Calculated properties

hexagonal RbNaSeO$_3$ [P6$_3$mc] by r²SCAN+rVV10 => unit cell volume (12 atoms) 197.8 Å³
tetragonal PtCuAl$_4$ [P4/mmm] by EAM (force field) => unit cell volume (Z = 1) 101.9 Å³
orthorhombic ordered CdI$_{1.5}$Br$_{0.5}$ [Pmm2] by r²SCAN+rVV10 => cell volume 230.9 Å³, number of atoms in the cell 6
monoclinic Li$_2$TiO$_3$ [C2/m] by DFT-PBE => unit cell volume (Z = 4) 217.0 Å³, volume per atom 9.040 Å³